- Y3ScZn8 (R3m): r2SCAN colour CIELAB (L*) 81, colour CIELAB (a*) -2, colour CIELAB (b*) 19, colour CIELAB (C*) 20
- Au5In6Sb4 (P1, #1), Pb substituting for In (site 5 of 6), site fraction 1/12: HSE06 density of states within about 0.4 eV of the Fermi level 0.319 states/eV per atom